r2SCAN run on Ca2Co2GeC (Immm, no. 71) finished: volume = 17.5 Å³/atom
r2SCAN run on Rb2BeO2 (P2_1/c, no. 14) finished: computed least direct gap = 3.50 eV
r2SCAN+U+rVV10 run on TlPbCo2Br8 (R-3, no. 148) finished: site moments (Co) = 2.58 μB
r2SCAN+rVV10 run on Ca3Mg2Sb4 (C2/m, no. 12) finished: plasma frequency = 1.37 eV, rms Fermi velocity = 4.06 ×10⁵ m/s, resistivity times mean free path = 115 ×10⁻¹⁶ Ω m², lowest plasma frequency = 0.71 eV, highest plasma frequency = 1.77 eV, resistivity times mean free path along best axis = 74.9 ×10⁻¹⁶ Ω m²
r2SCAN+U shifted to the HSE06 gap run on Ni2MnSbO6 (P1, no. 1) finished: computed onset above band gap = 0.11 eV, onset of direct absorption at 10 per μm = 3.18 eV, direct absorption at 589 nm = 0.00 per μm, efficiency of an ideal solar cell 0.5 μm thick by direct absorption = 10.5 %
r2SCAN+U+rVV10 run on K3CuCl5 (I422, no. 97) finished: mean Bader charge (K) = 0.86 e, mean Bader charge (Cu) = 0.98 e, mean Bader charge (Cl) = -0.72 e
r2SCAN run on ordered Cd0.5Zn0.5GeP2 (I-4, no. 82) finished: vibrational free energy (50 K) = 43 meV/atom, vibrational free energy (100 K) = 40 meV/atom, vibrational free energy (200 K) = 25 meV/atom, vibrational free energy (298 K) = 0.0 meV/atom, vibrational free energy (600 K) = -116 meV/atom, vibrational free energy (1000 K) = -327 meV/atom
PBEsol run on ordered CaBr1.5Cl0.5 (Pm, no. 6), copper-for-calcium substitution (Cu_Ca) (next to 5 Br and 1 Cl), 1 in 8 finished: net spin moment of the cell = 1 μB, largest spin moment on one atom = 0.459 μB
r2SCAN run on Ti5Fe6Al (Immm, no. 71) finished: formation energy = -0.25 eV/atom
r2SCAN run on CaAgAuZn2 (Imm2, no. 44) finished: field gradient Vzz (Ca) = 1.95 ×10²¹ V/m², field gradient's asymmetry (Ca) = 0.25, quadrupole coupling size (Ca) = 1.92 MHz, highest NQR line (Ca) = 0.409 MHz, field gradient Vzz (Ag) = 1.73 ×10²¹ V/m²
r2SCAN+rVV10 run on RbLi2SbI6 (R-3, no. 148) finished: hole mass (in the ab plane) = 1.5 m_e, hole mass (along c) = 42 m_e
HSE06 run on GeAsTe3(0001) slab (P-31m, no. 162), outermost layer 3 Te, subsurface Ge, from the bulk band edges finished: surface ionization energy = 4.92 eV